When Al1 Ga1 Mg1 Se4 (I4̄) (at 300 K) is calculated with r2SCAN+rVV10, the median free path (heat carriers) is 89 nm, the median speed (heat carriers) is 2.2 km/s and the median lifetime (heat carriers) is 35 ps.
When terbium orthovanadate (I4₁/amd) (at 600 K) is calculated with r2SCAN, the median free path (heat carriers) is 18 nm, the median speed (heat carriers) is 3.1 km/s and the median lifetime (heat carriers) is 5.2 ps.
When Mn4 O15 Sr7 (P2₁/c) (at 600 K) is calculated with r2SCAN+U, the median free path (heat carriers) is 6.6 nm, the median speed (heat carriers) is 2.9 km/s and the median lifetime (heat carriers) is 2.3 ps.
When Al1 F6 Rh1 (R3̄) (at 300 K) is calculated with r2SCAN, the median free path (heat carriers) is 47 nm, the median speed (heat carriers) is 3.9 km/s and the median lifetime (heat carriers) is 11 ps.
We ran r2SCAN+rVV10 on zinc hexathiohypodiphosphate (R3̄) (at 300 K) and found that its median free path (heat carriers) is 30 nm, its median speed (heat carriers) is 2.9 km/s and its median lifetime (heat carriers) is 9.5 ps.
When In1 P1 S3 Se1 (P1) (at 300 K) is calculated with r2SCAN+rVV10, the median free path (heat carriers) is 48 nm, the median speed (heat carriers) is 2.0 km/s and the median lifetime (heat carriers) is 22 ps.
We ran r2SCAN on Ca2 O6 Pt1 Rh1 (C2/m) (at 600 K) and found that its median free path (heat carriers) is 15 nm, its median speed (heat carriers) is 3.2 km/s and its median lifetime (heat carriers) is 4.8 ps.
When Mg3 Mo1 O6 (R3̄) (at 300 K) is calculated with r2SCAN, the median free path (heat carriers) is 21 nm, the median speed (heat carriers) is 3.9 km/s and the median lifetime (heat carriers) is 4.2 ps.
When zuktamrurite (iron diphosphide) (at 300 K) is calculated with r2SCAN, the median free path (heat carriers) is 66 nm, the median speed (heat carriers) is 3.9 km/s and the median lifetime (heat carriers) is 17 ps.
When Hf1 Se3 Tl2 (P2₁/m) (at 300 K) is calculated with r2SCAN+rVV10, the median free path (heat carriers) is 11 nm, the median speed (heat carriers) is 1.3 km/s and the median lifetime (heat carriers) is 9.3 ps.
We ran r2SCAN+U on Ge1 O6 V2 (P1̄) (at 600 K) and found that its median free path (heat carriers) is 12 nm, its median speed (heat carriers) is 4.1 km/s and its median lifetime (heat carriers) is 2.7 ps.
When O6 Rh1 Ru1 Sr1 (P312) (at 300 K) is calculated with r2SCAN, the median free path (heat carriers) is 16 nm, the median speed (heat carriers) is 2.6 km/s and the median lifetime (heat carriers) is 6.7 ps.
When F1 Mn2 O3 (Amm2) (at 300 K) is calculated with r2SCAN+U, the median free path (heat carriers) is 42 nm, the median speed (heat carriers) is 4.5 km/s and the median lifetime (heat carriers) is 9.0 ps.
We ran r2SCAN+rVV10 on zinc gallium telluride (I4̄2m) (at 300 K) and found that its median free path (heat carriers) is 73 nm, its median speed (heat carriers) is 1.7 km/s and its median lifetime (heat carriers) is 39 ps.
When KLiS (P4/nmm) (at 600 K) is calculated with r2SCAN, the median free path (heat carriers) is 7.1 nm, the median speed (heat carriers) is 2.9 km/s and the median lifetime (heat carriers) is 2.1 ps.
We ran r2SCAN on Al1 O5 Sc1 Sr2 (Ima2) (at 300 K) and found that its median free path (heat carriers) is 8.5 nm, its median speed (heat carriers) is 3.1 km/s and its median lifetime (heat carriers) is 3.1 ps.